DFT results

formula; symmetry; system; method; remark; result
BeNa2B2O5; C2/c; V_O, 8f (0.16, 0.33, 0.66); r2SCAN with HSE06 band edges; further charges may be stable; "zero phonon line (hole capture at charge 0) 3.49 eV; relaxation energy (hole capture at charge 0) 1.87 eV; mean phonon energy (hole capture at charge 0) 93 meV; lower bound on the Huang Rhys factor (hole capture at charge 0) 20.1; classical barrier to nonradiative capture (hole capture at charge 0) 0.35 eV; emission peak if radiative (hole capture at charge 0) 1.62 eV"
Pr4Na5Si4O16F; I-4; Cl_O, Wyckoff site 8g, x = 0.11, y = 0.38, z = 0.03; r2SCAN with HSE06 band edges; -; "zero phonon line (hole capture at charge -1) 4.85 eV; relaxation energy (hole capture at charge -1) 1.54 eV; mean phonon energy (hole capture at charge -1) 68 meV; lower bound on the Huang Rhys factor (hole capture at charge -1) 22.6; classical barrier to nonradiative capture (hole capture at charge -1) 1.79 eV; emission peak if radiative (hole capture at charge -1) 3.31 eV"
zinc-blende ZnS; F-43m; Ge_S; r2SCAN with HSE06 band edges; -; "zero phonon line (electron capture at charge +1) 2.12 eV; relaxation energy (electron capture at charge +1) 0.52 eV; mean phonon energy (electron capture at charge +1) 24 meV; lower bound on the Huang Rhys factor (electron capture at charge +1) 21.6; classical barrier to nonradiative capture (electron capture at charge +1) 1.21 eV; emission peak if radiative (electron capture at charge +1) 1.59 eV"
AlInP2; P-4m2; Al_i; hybrid DFT (HSE06); -; "zero phonon line (electron capture at charge +3) 1.23 eV; relaxation energy (electron capture at charge +3) 0.07 eV; emission peak if radiative (electron capture at charge +3) 1.16 eV; emission width at 300 K (electron capture at charge +3) 0.14 eV"